Computed values

GeP2O6F2 (P-3)
functional: SevenNet-0+D3(BJ) (machine-learned potential)
unit cell volume (Z = 1): 139.3 Å³
volume per atom: 12.67 Å³

CsTaB2O6 (Pmn21)
functional: DFT-HSE06
unit cell volume (Z = 2): 293.4 Å³
volume per atom: 14.67 Å³

CsK2Au3Sb2 (R-3m)
functional: PET-OMat-S (machine-learned potential)
unit cell volume (hexagonal axes, Z = 3): 814.3 Å³

lithium palladium hydride Li2PdH6 (Fm-3m)
functional: DFT-r2SCAN
unit cell volume: 297.0 Å³
number of formula units Z: 4

SnGeSeS (P2_1/m)
functional: r2SCAN+rVV10
unit cell volume: 193.7 Å³
number of formula units Z: 2

ZnSr2PAs (Cmc2_1)
functional: DFT-PBEsol
unit cell volume (20 atoms): 506.9 Å³

LiNi3AlO5 (Cm)
functional: DFT-r2SCAN
unit cell volume: 172.8 Å³
number of formula units Z: 2
volume per atom: 8.640 Å³

HfSnSb (P4/nmm)
functional: DFT-r2SCAN
unit cell volume: 141.4 Å³
number of formula units Z: 2

Y2TaNbN4O2 (Pm)
functional: DFT-HSE06
unit cell volume (10 atoms): 129.3 Å³

zinc blende aluminum phosphide (F-43m)
functional: PET-MAD-S 1.6 (machine-learned potential)
unit cell volume: 164.2 Å³
number of atoms in the cell: 8
volume per atom: 20.52 Å³

Ge5STe4 (R-3m)
functional: DFT-PBEsol
unit cell volume (hexagonal axes): 727.6 Å³
number of formula units Z: 3

sodium aluminum sulfide NaAlS2 (Pna2_1)
functional: r2SCAN+rVV10
unit cell volume (16 atoms): 355.4 Å³

intermetallic TiNb3 (R-3m)
functional: DFT-r2SCAN
unit cell volume (hexagonal axes, 12 atoms): 213.6 Å³

Re3B4C (P-6m2)
functional: DFT-r2SCAN
unit cell volume: 74.48 Å³
number of atoms in the cell: 8

TlICl (P4/nmm)
functional: r2SCAN+rVV10
unit cell volume (Z = 4): 437.8 Å³

SnSiO4 (F-43m)
functional: DFT-PBE
unit cell volume: 548.9 Å³
number of atoms in the cell: 24

Al2Mn3Si3O12 (Ia-3d)
functional: DFT-r2SCAN
unit cell volume: 1565 Å³
number of formula units Z: 8
volume per atom: 9.780 Å³

tin selenide (SnSe) (Pnma)
functional: HSE06+D3
unit cell volume: 201.7 Å³
number of formula units Z: 4

hexagonal vanadium disilicide
functional: DFT-r2SCAN
unit cell volume: 112.6 Å³
number of atoms in the cell: 9

vanadium palladium nitride V2PdN (P6_3/mmc)
functional: PET-MAD-S 1.6 (machine-learned potential)
unit cell volume: 91.82 Å³
number of formula units Z: 2
volume per atom: 11.48 Å³

CSi7 (Amm2)
functional: DFT-PBEsol
unit cell volume: 276.9 Å³
number of formula units Z: 2

TiPdGe (P-6m2)
functional: DFT-PBEsol
unit cell volume: 45.16 Å³
number of atoms in the cell: 3

Co4GeSi3 (R3)
functional: GFN1-xTB (tight binding)
unit cell volume (hexagonal axes, 24 atoms): 278.4 Å³

intermetallic Ta3Nb13 (Amm2)
functional: DFT-r2SCAN
unit cell volume: 576.6 Å³
number of formula units Z: 2